Computed values

According to PET-OMAD-S (machine-learned potential), trigonal SrSiVBiO₈ (space group P3) (remark: doubtful: the cell and its end members may not have kept one structure) has a ΔH_mix relative to SrSiV₂O₈ (P3̄) and SrSiBi₂O₈ (P3̄) of 34.41 meV per atom.